DFT results

compound & symmetry & method & remark & result \\
\hline
TiW3 & Fm-3m, cubic & r²SCAN & - & heat capacity at constant pressure at 300 K 96.0 J/(mol K); specific heat at 300 K 0.160 J/(g K); electrons part of heat capacity 2.0 J/(mol K) \\
amorphous Ge10P5Se78Te7 & - & r2SCAN+rVV10 & a learned potential made the glass & vibrational entropy at 300 K 5.11 k_B per atom; zero-point energy 26.7 meV/atom \\
Mg3CaO4 & Pmmm, orthorhombic & PET-OMAD-S (machine-learned potential) & - & lowest optical phonon at the zone centre (negative if imaginary) 161.8 cm⁻¹; mean linear thermal expansion coefficient at 300 K 12.99 10⁻⁶/K; mean Grüneisen parameter at 300 K 1.750; heat capacity at constant pressure at 300 K 160.64 J/(mol K); entropy at 298.15 K 134.16 J/(mol K) \\
Rb4PbBr6 & R-3c, rhombohedral & r2SCAN+rVV10 & - & isochoric heat capacity (50 K) 190 J/(mol K); isochoric heat capacity (100 K) 248 J/(mol K); isochoric heat capacity (200 K) 267 J/(mol K); isochoric heat capacity (298 K) 271 J/(mol K); isochoric heat capacity (600 K) 274 J/(mol K); isochoric heat capacity (1000 K) 274 J/(mol K) \\
Y8CuAg2 & C2/m, monoclinic & r²SCAN & - & energy above hull 44 meV/atom; cohesive energy 3.99 eV/atom; states at Fermi level 0.91 per eV per atom; unenhanced Sommerfeld coefficient 23.6 mJ/(mol K²); density 5.44 g/cm³ \\
La6AuZn5 & Immm, orthorhombic & r²SCAN & - & energy above hull 12 meV/atom; cohesive energy 3.28 eV/atom; states at Fermi level 0.96 per eV per atom; unenhanced Sommerfeld coefficient 27.0 mJ/(mol K²); density 7.07 g/cm³; formation energy with spin-orbit coupling -0.416 eV/atom \\
Ni9GeSb2 & P4/mmm, tetragonal & PBEsol+DMFT & - & electronic heat capacity coefficient γ 25.61 mJ/(mol K²) \\
Mo2Ga4Al3 & C2/m, monoclinic & r²SCAN & - & energy above hull 87 meV/atom; cohesive energy 3.88 eV/atom; states at Fermi level 0.38 per eV per atom; unenhanced Sommerfeld coefficient 8.01 mJ/(mol K²); density 6.82 g/cm³ \\